Calculated properties

Mn2NbSi (space group Fm-3m), (110) surface
functional: r²SCAN+rVV10
work function: 4.71 eV

Ba7Al10 (space group R-3m, no. 166), (10-11) face, terminated by Ba over Al
functional: r²SCAN
work function: 2.34 eV

Ag3SbTe4 (space group C2/m, no. 12), (110) face, terminated by a half layer of Ag over 2 Te
functional: r²SCAN+rVV10
work function: 4.96 eV

Ga4P3Sb (space group I-42m, no. 121), (100) face, 8.4 Å thick
functional: optPBE-vdW
remark: doubtful: the cells may differ in a second way, such as a distortion that only some of them made, so their differences needn't come from the stated change
work function: 4.88 eV